First-principles data

At the DFT-r2SCAN level, trigonal Tm2O2(CN2) (space group P-3m1, trigonal) shows an ion-clamped dielectric constant of 3.79, a lattice contribution to the static dielectric constant of 6.96, a refractive index (RI) of 1.95, a Δn of 0.294, a reflectance R (hν < Eg) of 0.103 and an electronic contribution to the polarizability of 10.6 Å³ per formula unit. According to r2SCAN+SOC, electrons in CuSe2Cl (space group P21/c) (remark: The undoped crystal's own electrons and holes change the coefficient by 10 μV/K or more up to 10¹⁸ per cm³ at 600 K and up to 10¹⁹ at 900 K, and the second set's often at heavier doping and lower temperature too. Those values hang on the gap, and on giving electrons and holes the same relaxation time. r2SCAN usually makes a gap too narrow) has a Seebeck coefficient at 300 K and a carrier concentration of 1e+18 cm⁻³ of -485 μV K⁻¹, a Seebeck coefficient at 300 K and a carrier concentration of 1e+19 cm⁻³ of -290 μV K⁻¹ and a Seebeck coefficient at 300 K and a carrier concentration of 1e+20 cm⁻³ of -124 μV K⁻¹. At the r2SCAN+rVV10 level, RbHg3Br7 (space group C2/m) shows a stiffness coefficient c46 of -1.2 GPa. At the DFT-r2SCAN level, tetragonal TaNbWMn (space group P4mm, tetragonal) shows a reflectivity (450 nm) of 57 %, a reflectivity (550 nm) of 55 %, a reflectivity (633 nm) of 56 % and a reflectivity (650 nm) of 57 %.